Computed values

- Zr2TiC3 (Immm): DFT-PBEsol unit cell volume 142.0 Å³, number of atoms in the cell 12
- Al (aluminium) (Cm): DFT-r2SCAN unit cell volume 2832 Å³, number of atoms in the cell 160, volume per atom 17.70 Å³
- Ag7Cu (C2/m): EAM (force field) unit cell volume (16 atoms) 265.1 Å³
- Mg3CdSnSiO8 (R3m): r²SCAN+D3(BJ)-ATM unit cell volume (hexagonal axes) 461.0 Å³, number of atoms in the cell 42
- CaLaPtCu (P3m1): optPBE-vdW unit cell volume (4 atoms) 103.2 Å³
- Ac2Al2I (R-3m): r²SCAN+rVV10 unit cell volume (hexagonal axes) 480.7 Å³, number of formula units Z 3
- CdHgSnSe4 (I-4): DFT-PBE unit cell volume (14 atoms) 423.4 Å³
- ordered Mg0.5Hg0.5Cl2 (P-4m2): PBE+D3 unit cell volume 162.4 Å³, number of atoms in the cell 6
- Rb3PrTm2Te6 (C2/m): r²SCAN+rVV10 unit cell volume (24 atoms) 888.2 Å³
- face-centered cubic titanium: DFT (LDA) unit cell volume (4 atoms) 63.97 Å³, volume per atom 15.99 Å³
- cinnabar-type mercury(II) selenide: PET-OMat-S+D3(BJ) (machine-learned potential) unit cell volume 155.4 Å³, number of atoms in the cell 6
- Zn3P2 (trizinc diphosphide) (Pn-3m): DFT-PBEsol unit cell volume 177.4 Å³, number of formula units Z 2, volume per atom 17.74 Å³